vdW-DF gives Sn$_3$C (P3m1) a conventional cell volume of 109.0 Å³, a number of atoms in the cell of 4 and a volume per atom of 27.25 Å³.

DFT-r2SCAN gives YCo$_5$Ga$_7$ (Imm2) a conventional cell volume of 362.7 Å³ and a number of atoms in the cell of 26.